Simulation summary

| crystal | method | interface energy per unit area [J m⁻²] |
|---|---|---|
| MoSi2/Si (110) metal-semiconductor junction, with segregated Sc | r²SCAN | 1.14 |
| ScIn3 on N-terminated diamond(001) | r²SCAN | 2.55 |
| ScGa2/diamond (001) metal-semiconductor junction | r²SCAN | 3.50 |
| Nb3Te/AlN (0001) metal-semiconductor junction | r²SCAN | 2.24 |
| Hf5Sn3/4H-SiC (000-1) metal-semiconductor junction | r²SCAN | 1.58 |
| NiAl on GaN(0001) | r²SCAN | -0.04 |
| Hf3Si2/Si (111) metal-semiconductor junction, with segregated B | r²SCAN | 0.90 |
| Au2Ga/Si (111) metal-semiconductor junction | r²SCAN | 0.41 |
| TiPt3/CdSe (10-10) metal-semiconductor junction | r²SCAN | 1.01 |
| PdBi2 on 3C-SiC(001) | r²SCAN | 1.33 |
| TiSi2 on N-terminated diamond(001) | r²SCAN | 2.12 |
| TiGa3/3C-SiC (001) metal-semiconductor junction | r²SCAN | 2.06 |
| Hf2Si/Si (110) metal-semiconductor junction, with segregated Se | r²SCAN | 0.80 |
| Ta/AlSb (001) metal-semiconductor junction | r²SCAN | 0.935 |
| TaNi2Ga/ZnTe (001) metal-semiconductor junction | r²SCAN | 0.99 |
| V2C/AlN (000-1) metal-semiconductor junction | r²SCAN | 2.97 |
| TiN/Ga2AsSb (110) metal-semiconductor junction | r²SCAN | 1.93 |
| Gd5Si3/Si (111) metal-semiconductor junction, with segregated H | r²SCAN | -0.10 |
| Mo2B/ZnO (000-1) metal-semiconductor junction | r²SCAN | 1.01 |
| LuSi/InGaP2 (001) metal-semiconductor junction | r²SCAN | -1.05 |
| V2C/AlGaSb2 (001) metal-semiconductor junction | r²SCAN | 1.17 |
| La2Ni3/GaN (0001) metal-semiconductor junction | r²SCAN | 0.61 |
| Y3Ge5/6H-SiC (000-1) metal-semiconductor junction | r²SCAN | 1.72 |
| TiSe on ZnTe(001) | r²SCAN | 0.48 |
| Cr3Si/Si (111) metal-semiconductor junction, with segregated H | r²SCAN | 1.48 |
| LaSe on c-BN(110) | r²SCAN | 3.22 |
| Cd/BeTe (001) metal-semiconductor junction | r²SCAN | 0.243 |
| Sc2Sb on H-terminated diamond(110) | r²SCAN | -0.40 |
| HfSi/BeTe (001) metal-semiconductor junction | r²SCAN | 1.35 |
| Ga on H-terminated diamond(111) | r²SCAN | -0.26 |
| NbGe2/Ga2AsSb (110) metal-semiconductor junction | r²SCAN | 0.91 |
| Os on Ga2AsSb(001) | r²SCAN | 1.68 |